Calculated properties

With r²SCAN with HSE06 band edges, we obtain for interstitial H in BaZn2(AsO4)2 (space group P21/c) a PL FWHM (300 K, hole capture, initial charge -1) of 0.72 eV. With r²SCAN, we obtain for Sc2W3Ge4 (space group P21/c) a Sc 3d contribution to N(EF) in states per eV per Sc atom of 0.27, a W 5d contribution to N(EF) in states per eV per W atom of 0.66, a Ge 4s contribution to N(EF) in states per eV per Ge atom of 0.008 and a Ge 4p contribution to N(EF) in states per eV per Ge atom of 0.077. With r²SCAN shifted to the HSE06 gap, we obtain for AgLi₂PS₄ (space group Pmn2₁, orthorhombic) a refractive index at 589 nm for light polarized along a of 2.33, a real part of the refractive index for E ∥ b at 589 nm of 2.23 and a refractive index along the c axis at 589 nm of 2.28. Calculations on a dilute Pt solute in Cr (space group Im-3m) with r²SCAN (remark: it replaces Cr) yield a dissolution energy from the elemental solute of -0.28 eV, an enthalpy of solution at saturation of 0.68 eV, a volume change of the host lattice of 7.1 Å³ per solute atom and a solute magnetic moment of 0.4 μB. Calculations on C₁₅H₁₄Br₂O₄ (space group P-1, triclinic) with r²SCAN + spin-orbit coupling yield a valence-band spin splitting Δv of 0.00 meV, a valence-band spin-splitting coefficient α of 0.00 eV Å, a spin splitting of the conduction band of 0.00 meV and a coefficient α of the linear-in-k spin splitting in the conduction band of 0.00 eV Å. With r²SCAN, we obtain for RbSb(SO4)F2 (space group Pna21) a shortest S–O bond length of 1.45 Å, a shortest Sb–F bond length of 1.94 Å and a shortest Rb–F bond length of 2.88 Å. Calculations on Ba2Sr(BO3)2 (space group C2/m) with r²SCAN yield an rms displacement u_rms of Ba along [100] at T = 298 K of 0.080 Å, an RMS atomic displacement (Ba, b axis, 298 K) of 0.092 Å, a square root of the c-axis mean-square displacement (MSD) of Ba at 298 K of 0.109 Å, an rms displacement u_rms of Sr along [100] at T = 298 K of 0.083 Å, an RMS atomic displacement (Sr, b axis, 298 K) of 0.086 Å and a square root of the c-axis mean-square displacement (MSD) of Sr at 298 K of 0.088 Å. With r²SCAN+U, we obtain for a neutral vacancy on the Ca sublattice in Fe₂Ca₃O₇ (space group Cmc2₁, orthorhombic) (site 8b at 0.19 0.24 0.06, Ca-rich) an E_form of 8.36 eV. Calculations on GdRuO4 (space group P-1) with r²SCAN yield a computed energy gap of 0.76 eV. Calculations on ordered Mg₀.₅Zn₁.₅Pt (space group P6/mmm, hexagonal) with r²SCAN yield an absorption cross section per particle volume (C_abs/V) for a small sphere immersed in water, 400 to 700 nm of 27 μm²/μm³ and an absorption cross section per particle volume (C_abs/V) for a small sphere immersed in water, 700 to 1350 nm of 4.4 μm²/μm³. With r²SCAN, we obtain for OsNaO₃ (space group Pnma, orthorhombic) a CBM effective mass of 0.54 mₑ. Calculations on NpLa₂Li₃Se₆ (space group C2/m, monoclinic) with r²SCAN+rVV10 shifted to the HSE06 gap yield a threshold energy for direct absorption of 10 per micrometer of 2.66 eV and an ideal solar cell efficiency η (thickness L = 0.5 μm, direct absorption) of 17.7 %. With GGA-PBEsol, we obtain for Ni2Cu (space group P2/m) a cell parameter a of 4.289 Å, a b lattice parameter of 2.464 Å, a unit-cell edge length c of 6.051 Å, a mass per unit volume of 9.398 g/cm3, a ⟨dNN⟩ of 2.446 Å and a conventional unit-cell parameter β of 90.24 °. Calculations on LiF with r²SCAN shifted to the HSE06 gap yield a threshold energy for direct absorption of 10 per micrometer of 11.85 eV, a direct absorption coefficient at 589 nm of 0.00 per μm and an ideal solar cell efficiency η (thickness L = 0.5 μm, direct absorption) of 0.0 %. Calculations on amorphous Ti₀.₆₇Zr₀.₂Ta₀.₁₃O₂.₀₆₅ with r²SCAN+rVV10 (remark: a learned potential made the glass) yield an average Born effective charge of O of -2.61 e, an average Born effective charge of Ta of 6.48 e, an average Born effective charge of Ti of 5.13 e and an average Born effective charge of Zr of 5.54 e. With r²SCAN, we obtain for Y2MoO3(SeO3)3 (space group P-1) a hole effective mass mh* at 31° from the b* axis of 3.9 mₑ, a hole effective mass at 32° from the normal to the bc plane of 7.2 mₑ and a mh* (45° from c) of 8.1 mₑ. Calculations on CeTiGe (space group P4/nmm) with r²SCAN yield an EFG tensor eigenvalue Vzz for Ti of -0.37 ×10²¹ V/m², a ηQ(Ti) of 0.00, a magnitude of CQ(Ti) of 2.21 MHz, a highest nuclear quadrupole resonance frequency of titanium of 0.475 MHz, an EFG tensor eigenvalue Vzz for Ge of 2.16 ×10²¹ V/m² and a ηQ(Ge) of 0.00. With r²SCAN, we obtain for ZnCuHf₄ (space group P4/mmm, tetragonal) a density of states at the Fermi energy of 0.57 per eV per atom. With r²SCAN+rVV10, we obtain for Zr2Se3S3 (space group Pm) an isochoric specific heat capacity (298 K) of 0.354 J/g·K. Calculations on LaSeF (space group P-6m2, hexagonal) with r²SCAN shifted to the HSE06 gap yield a computed excess of the optical onset over the energy gap of 0.05 eV, a threshold energy for direct absorption of 10 per micrometer of 3.51 eV, a direct absorption coefficient at 589 nm of 0.00 per μm and an ideal solar cell efficiency η (thickness L = 0.5 μm, direct absorption) of 17.2 %. With r²SCAN, we obtain for Ba5Ru2O10 (space group C2221) (at 300 K) a lattice heat conductivity of 1.1 W/mK, a phonon thermal conductivity of the isotopically pure crystal of 1.1 W/mK, a phonon thermal conductivity κph in grains of size 100 nm of 0.97 W/mK, a lattice thermal diffusivity of 0.51 mm²/s, a ρc_v of 2.13 MJ/(m³ K) and a heat-capacity-weighted phonon–phonon linewidth in per cent of frequency of 4.9. Calculations on ZnCa₂AsP (space group P2₁/m, monoclinic) with r²SCAN yield a stiffness coefficient c46 of 7.9 GPa. Calculations on a vacancy on the Se sublattice in DyTlSe₂ (space group R-3m, rhombohedral) with r²SCAN+rVV10 with HSE06 band edges (remark: further charges may be stable) yield an unpaired electron count at charge +2 of 0.00, an unpaired electron count at charge +1 of 1 and an unpaired electron count at charge 0 of 0.00. Calculations on ordered Mg₀.₅Zn₀.₅S (space group P-4m2, tetragonal) with PBEsol, with HSE06's band energies yield an electron mobility weighted by the density-of-states effective mass to the power 3/2 of 34 cm²/Vs and a μe ∥ c in a uniaxial crystal of 300 cm²/Vs.